First-principles data

Formula, Symmetry, Theory, Volume [Å³ per atom]
Al2Ga2Sr3, #12, r2SCAN, 29.9